DFT results

formula & space group & theory & result \\
\hline
Li2HfZn3 & P4/mmm & PET-OMAD-S (machine-learned potential) & cell volume 90.01 Å³; number of atoms in the cell 6; volume per atom 15.00 Å³ \\
YSc4In3N8 & Pm & SevenNet-l3i5 (machine-learned potential) & cell volume (16 atoms) 200.7 Å³; volume per atom 12.55 Å³ \\
LaSbSc2O6 & R32 & PET-MAD-S 1.6 (machine-learned potential) & volume of the conventional unit cell (hexagonal axes, Z = 3) 391.9 Å³; volume per atom 13.06 Å³ \\
KAg2AsO4 & I-42m & r²SCAN & volume of the conventional unit cell 244.6 Å³; number of atoms in the cell 16; volume per atom 15.29 Å³ \\
Ag2CdGeS2Se2 & Fmm2 & WC & cell volume 772.7 Å³; number of formula units Z 4; volume per atom 24.15 Å³ \\
MgPtMoO6 & P-1 & r²SCAN & conventional cell volume 197.1 Å³; number of formula units Z 2 \\
LaSCl & F-43m & r2SCAN+rVV10 & unit cell volume (Z = 4) 317.9 Å³ \\
Cs2AuCdI & P4/nmm & r²SCAN & unit cell volume (Z = 2) 467.3 Å³ \\
Bi2TaVO8 & P2/c & r²SCAN & cell volume V (24 atoms) 361.3 Å³ \\
CuPSe & Pnma & GGA-PBEsol & unit cell volume 227.2 Å³; number of atoms in the cell 12; volume per atom 18.93 Å³ \\
Ga3BN4 & P-43m & r²SCAN & unit-cell volume 78.28 Å³; number of formula units Z 1 \\
spinel ZnCr2S4 & - & r2SCAN+D4 & unit cell volume 988.4 Å³; number of formula units Z 8; volume per atom 17.65 Å³ \\
Mn2V4O13 & C2/m & r2SCAN+U+rVV10 & unit cell volume 452.2 Å³; number of formula units Z 2 \\
Ca6Al2N & C2/m & r²SCAN & unit-cell volume (18 atoms) 499.3 Å³ \\
D03 Fe3Al & - & TM & volume of the unit cell 183.2 Å³; number of atoms in the cell 16; volume per atom 11.45 Å³ \\
Mg2HgSeTe2 & I-4m2 & PET-OMAD-S (machine-learned potential) & unit cell volume (12 atoms) 374.4 Å³; volume per atom 31.20 Å³ \\
In3P2As & Pmm2 & PET-MAD-S 1.6 (machine-learned potential) & unit-cell volume (Z = 2) 319.1 Å³ \\
GeSiO4 & C2 & PET-MAD-S 1.6 (machine-learned potential) & conventional cell volume 370.0 Å³; number of formula units Z 4; volume per atom 15.42 Å³ \\
BaSrHf2O6 & I-42m & MACE-MPA-0 (machine-learned potential) & unit-cell volume 288.5 Å³; number of atoms in the cell 20 \\
SrRh2Se6 & P-31m & r2SCAN-L & volume of the unit cell 215.5 Å³; number of atoms in the cell 9; volume per atom 23.94 Å³ \\
Zr6Pb3C4 & R3m & r²SCAN & unit-cell volume (hexagonal axes, 39 atoms) 716.0 Å³ \\
MnPSe4 & P-1 & LDA & volume of the unit cell 119.1 Å³; number of atoms in the cell 6 \\
Cs2AgTaS4 & Fddd & GGA-PBE & conventional cell volume 2178 Å³; number of atoms in the cell 64; volume per atom 34.03 Å³ \\
CoGaGe & P4/nmm & PET-OMat-S (machine-learned potential) & cell volume V (Z = 2) 87.53 Å³; volume per atom 14.59 Å³ \\